| Compound | Space group | Case | Functional | Remark | Result | experiment |
|---|---|---|---|---|---|---|
| CsVI3 | Pm-3m, No. 221 | - | r²SCAN+rVV10 | - | maximum local moment m_max 2.69 μB; Js 0.00 T; magnetic energy difference ΔE = E_other − EFM (lowest-energy other order) -39 meV per magnetic atom | CsVI3 (CsNiCl3 type, P63/mmc): ordered moment 1.64 μB (for V, neutron diffraction) |
| HfS | P-6m2, No. 187 | on the lattice of TiS | revTPSS | - | DOS within ~0.2 eV of EF 0.070 states/eV per atom | - |
| Ti2CGe MAX phase | P63/mmc | +2% biaxial strain in the (0001) plane | PBEsol | - | atomic volume 13 A^3/atom | - |
| WTeO6 | P4mm, No. 99 | - | PBE | doubtful | harmonic mean of the directional hole effective masses 1.499 m_0 | - |